Simulation summary

La2NiBeI (P-6m2) was studied in r2SCAN+rVV10, where its distance to the convex hull equals 0.0 meV atom⁻¹, its cohesive energy equals 4.46 eV atom⁻¹, its electronic density of states at the Fermi level N(EF) equals 0.52 per eV per atom, its γ_bare equals 6.15 mJ/(mol K²), its calculated density equals 6.17 g cm⁻³ and its formation energy with SOC equals -0.713 eV atom⁻¹.
Within r2SCAN, LaPt2Au3 (P6/mmm) is found to have a distance to the convex hull of 72 meV atom⁻¹, a cohesive energy of 4.89 eV atom⁻¹, an electronic density of states at the Fermi level N(EF) of 0.22 per eV per atom, a γ_bare of 3.06 mJ/(mol K²), a calculated density of 15.5 g cm⁻³ and a formation energy with SOC of -0.631 eV atom⁻¹.
Sc2PdAu (Fm-3m) was studied in r2SCAN, where its distance to the convex hull equals 9 meV atom⁻¹, its cohesive energy equals 4.77 eV atom⁻¹, its electronic density of states at the Fermi level N(EF) equals 0.68 per eV per atom, its γ_bare equals 6.40 mJ/(mol K²), its calculated density equals 8.76 g cm⁻³ and its formation energy with SOC equals -0.896 eV atom⁻¹.
Within r2SCAN, YTiPd6 (P4/mmm) is found to have a distance to the convex hull of 0.0 meV atom⁻¹, a cohesive energy of 4.95 eV atom⁻¹, an electronic density of states at the Fermi level N(EF) of 0.25 per eV per atom, a γ_bare of 4.64 mJ/(mol K²) and a calculated density of 10.1 g cm⁻³.
Within r2SCAN, IrCu2Zn6 (P-3m1) is found to have a distance to the convex hull of 89 meV atom⁻¹, a cohesive energy of 2.74 eV atom⁻¹, an electronic density of states at the Fermi level N(EF) of 0.30 per eV per atom, a γ_bare of 6.30 mJ/(mol K²), a calculated density of 9.88 g cm⁻³ and a formation energy with SOC of -0.101 eV atom⁻¹.
Within r2SCAN, Zr6ZnSn (Pm-3) is found to have a distance to the convex hull of 44 meV atom⁻¹, a cohesive energy of 5.11 eV atom⁻¹, an electronic density of states at the Fermi level N(EF) of 1.02 per eV per atom, a γ_bare of 19.20 mJ/(mol K²), a calculated density of 7.03 g cm⁻³ and a formation energy with SOC of -0.251 eV atom⁻¹.
Zr4PdAg (Cmmm) was studied in r2SCAN, where its distance to the convex hull equals 12 meV atom⁻¹, its cohesive energy equals 5.24 eV atom⁻¹, its electronic density of states at the Fermi level N(EF) equals 0.40 per eV per atom, its γ_bare equals 5.64 mJ/(mol K²) and its calculated density equals 7.76 g cm⁻³.
Within r2SCAN, Ba5AuO (C2/c) is found to have a distance to the convex hull of 36 meV atom⁻¹, a cohesive energy of 3.36 eV atom⁻¹, an electronic density of states at the Fermi level N(EF) of 0.70 per eV per atom, a γ_bare of 11.62 mJ/(mol K²), a calculated density of 4.07 g cm⁻³ and a formation energy with SOC of -1.009 eV atom⁻¹.
BaNiPaSe4 (P2_1/m) was studied in r2SCAN+rVV10, where its distance to the convex hull equals 48 meV atom⁻¹, its cohesive energy equals 5.04 eV atom⁻¹, its electronic density of states at the Fermi level N(EF) equals 0.25 per eV per atom, its γ_bare equals 4.20 mJ/(mol K²), its calculated density equals 7.20 g cm⁻³ and its formation energy with SOC equals -1.501 eV atom⁻¹.
Within r2SCAN, Sr4Pt (Pm-3m) is found to have a distance to the convex hull of 26 meV atom⁻¹, a cohesive energy of 3.01 eV atom⁻¹, an electronic density of states at the Fermi level N(EF) of 0.65 per eV per atom, a γ_bare of 7.70 mJ/(mol K²), a calculated density of 4.07 g cm⁻³ and a formation energy with SOC of -0.413 eV atom⁻¹.
Within r2SCAN, Ca5Ag4Au (P4/mmm) is found to have a distance to the convex hull of 31 meV atom⁻¹, a cohesive energy of 2.92 eV atom⁻¹, an electronic density of states at the Fermi level N(EF) of 0.76 per eV per atom, a γ_bare of 18.0 mJ/(mol K²), a calculated density of 5.57 g cm⁻³ and a formation energy with SOC of -0.390 eV atom⁻¹.
LaGa4Al2 (Immm) was studied in r2SCAN, where its distance to the convex hull equals 27 meV atom⁻¹, its cohesive energy equals 3.59 eV atom⁻¹, its electronic density of states at the Fermi level N(EF) equals 0.13 per eV per atom, its γ_bare equals 2.10 mJ/(mol K²) and its calculated density equals 5.51 g cm⁻³.